{"compound": "Mg4Mn6O13", "space_group": "I-43m, cubic", "method": "PBE+U", "remark": "another spin order may be lower", "net moment per formula unit [μB]": 23.99}
{"compound": "BiLa4OSn", "space_group": "Cmcm, orthorhombic", "method": "r2SCAN+rVV10", "net moment per formula unit [μB]": 2.09}
{"compound": "CaTi2O4-type Cr2MgO4", "method": "B3LYP", "remark": "in its own antiferromagnetic order", "net moment per formula unit [μB]": 0.00}
{"compound": "LT-H4Mg2Ni", "method": "r2SCAN+rVV10", "net moment per formula unit [μB]": 0.00}
{"compound": "GaIn3Te4", "space_group": "I-42m, tetragonal", "method": "r2SCAN+rVV10", "net moment per formula unit [μB]": 0.00}
{"compound": "Ga2MgTe4", "space_group": "P-3m1, trigonal", "method": "r2SCAN+rVV10", "net moment per formula unit [μB]": 0.00}
{"compound": "GdMg2O5Tl", "space_group": "Cmcm, orthorhombic", "method": "DFT-r2SCAN", "net moment per formula unit [μB]": 0.00}
{"compound": "Ta2RuFe3", "space_group": "P63/mmc", "method": "DFT (LDA)", "remark": "other calculations of this phase find no net moment", "net moment per formula unit [μB]": 1.1}
{"compound": "Ni9Pt2W", "space_group": "Immm, orthorhombic", "method": "DFT-r2SCAN", "net moment per formula unit [μB]": 4.98}
{"compound": "MnFe3N", "space_group": "P4/mmm", "method": "DFT-PBEsol", "net moment per formula unit [μB]": 8.13}
{"compound": "CuSi2V2", "space_group": "Immm, orthorhombic", "method": "DFT-r2SCAN", "net moment per formula unit [μB]": 0.00}
{"compound": "Zr13Hg6N8", "space_group": "R-3m", "method": "DFT-r2SCAN", "net moment per formula unit [μB]": 0.00}